Simulation summary

compound, space group, method, result
InW₃ intermetallic, Fm3̄m, PBE, volume of the unit cell (16 atoms) 274.5 Å³
calcium magnesium arsenide CaMg₂As₂, C2/m, PET-MAD-S 1.6 (machine-learned potential), volume of the unit cell 233.2 Å³; number of atoms in the cell 10
copper iron tin sulfide Cu₃FeSnS₅, Cm, r2SCAN, volume of the unit cell (Z = 2) 384.4 Å³; volume per atom 19.22 Å³
SrSnP, P4/nmm, r2SCAN, volume of the unit cell 172.3 Å³; number of formula units Z 2; volume per atom 28.71 Å³
tin molybdenum telluride SnMoTe₄, P2/m, rev-vdW-DF2, volume of the unit cell (6 atoms) 172.5 Å³; volume per atom 28.74 Å³
VMo intermetallic, Cmm2, PET-OMAD-S (machine-learned potential), volume of the unit cell (12 atoms) 169.7 Å³; volume per atom 14.14 Å³
WMo2S2Se4, Cm, r²SCAN+D3(BJ), volume of the unit cell (Z = 2) 354.0 Å³
Mg2SbPO6, Cmcm, SOGGA11, volume of the unit cell (Z = 4) 542.5 Å³
tungsten manganese aluminum silicide WMn₃Al₄Si₄, P4/nmm, r2SCAN, volume of the unit cell 301.4 Å³; number of formula units Z 2
Ni₂Ga intermetallic, P6₃/mmc, r2SCAN, volume of the unit cell (6 atoms) 68.64 Å³
HfSiC₂, P4̄m2, AM05, volume of the unit cell (4 atoms) 51.60 Å³; volume per atom 12.90 Å³
Y₅PtZn₄ intermetallic, P4/mmm, PET-OMat-S (machine-learned potential), volume of the unit cell (10 atoms) 225.5 Å³